DFT results

- C11b MoSi2(110): r²SCAN surface formation energy 2.30 J/m^2
- Ta3Ti(110) (Fm-3m), t_film = 4.7 Å: PBE DOS near E_F (about ±0.2 eV) 1.350 states/eV per atom
- Cu4Hg2Cd5S9 (C2), ion: Cu, by: vacancy: the learned potential PET-MAD (on structures that it relaxed and DFT didn't) activation energy for Cu vacancy hopping (machine-learned force field) 0.19 eV
- benitoite-type BaTiSi3O9: HSE06 theoretical band gap 5.04 eV